Computed values

ordered Si<sub>0.5</sub>Ge<sub>0.5</sub> in #44
functional: DFT (LDA)
unit-cell volume: 247.2 Å³
number of atoms in the cell: 12
volume per atom: 20.60 Å³

LuCuGa in #194
functional: HISS+SOC
unit-cell volume (6 atoms): 109.7 Å³
volume per atom: 18.28 Å³

MgZnSSe in #156
functional: DFT-PBEsol
unit-cell volume: 179.8 Å³
number of formula units Z: 2
volume per atom: 22.48 Å³

FeCoB in #69
functional: DFT-r2SCAN
unit-cell volume (Z = 8): 211.9 Å³
volume per atom: 8.830 Å³

CaMgSn in #216
functional: DFT-PBEsol
unit-cell volume (Z = 4): 353.1 Å³
volume per atom: 29.43 Å³

RbMgAs in #129
functional: DFT-HSE06
unit-cell volume: 172.8 Å³
number of formula units Z: 2
volume per atom: 28.81 Å³

Zr<sub>4</sub>Zn<sub>2</sub>O in #12
functional: DFT-r2SCAN
unit-cell volume: 245.6 Å³
number of formula units Z: 2
volume per atom: 17.54 Å³

PbCrO(BO<sub>3</sub>) in #62
functional: r2SCAN+rVV10
unit-cell volume (28 atoms): 334.3 Å³

platinum monoboride in #194
functional: vdW-DF3-opt1
unit-cell volume (Z = 2): 43.78 Å³
volume per atom: 10.95 Å³

TlCu<sub>3</sub>Br<sub>8</sub> in #6
functional: r2SCAN+U+rVV10
unit-cell volume: 323.8 Å³
number of atoms in the cell: 12

zinc-blende cadmium(II) oxide
functional: PET-OMat-S (machine-learned potential)
unit-cell volume: 136.8 Å³
number of formula units Z: 4

TiMo<sub>5</sub> in #10
functional: PET-OMat-S (machine-learned potential)
unit-cell volume (Z = 1): 94.68 Å³

ordered GaP<sub>0.8</sub>Sb<sub>0.2</sub> in #44
functional: DFT-r2SCAN
unit-cell volume (20 atoms): 435.0 Å³

Rb2CdCl4 in I4/mmm
functional: vdW-DF-cx
unit-cell volume: 427.0 Å³
number of formula units Z: 2
volume per atom: 30.50 Å³

CuPt-ordered InSb<sub>0.5</sub>As<sub>0.5</sub> in #160
functional: DFT-PBEsol
unit-cell volume (hexagonal axes, 12 atoms): 383.3 Å³

FeCoB<sub>2</sub> in #11
functional: PET-OMat-S (machine-learned potential)
unit-cell volume: 62.77 Å³
number of atoms in the cell: 8